DFT results

DFT (r2SCAN) predicts that orthorhombic Zn₂InAsN₄ (Pmn2₁, orthorhombic) has a mass density of 6.33 g/cm³, an energy relative to the most stable decomposition products of -9 meV per atom and an energy of cohesion of 3.54 eV atom⁻¹.